YHTeSe (Pm)
functional: LDA
hole mass (harmonic mean over directions): 0.308 m_e
highest zone-centre vibration of the computed cell: 2312 cm⁻¹

Pt3 Sr2(1 3 1) surface (Cmce, no. 64)
functional: r2SCAN
surface energy: 1.01 J/m2

Ge(100)/TaN interface
functional: r2SCAN with HSE06 band edges
remark: this method failed a lab check: a barrier's change between two nitrides or other such compounds on Si or Ge
electron barrier: 0.621 eV
hole barrier: 0.0317 eV
experiment: TaN on Ge: Schottky barrier for electrons 0.22 eV (n-type, sputtered nitride with 54.2% N)

In1 S1 Se1 Y1 (R3m, no. 160)
functional: HSE06
calculated band gap: 1.42 eV